Calculations on Sn₄Co₄HfPa₃ (space group P4̄3m) with phonons alone in r2SCAN, at 300 K yield a 300 K mean free path of conduction electrons of 3.6 nm.
With phonons alone in PBEsol, at 300 K, we obtain for SrNi4Ga (space group P-6m2) a 300 K mean free path of conduction electrons of 7.0 nm.
Calculations on AlPt₇ (space group P4/mmm) with phonons alone in PBEsol, at 300 K yield a 300 K mean free path of conduction electrons of 5.0 nm.
Calculations on ordered NiGa₀.₅Al₀.₅ (space group Fm3̄m) with phonons alone in PBEsol, at 300 K yield a 300 K mean free path of conduction electrons of 13.0 nm.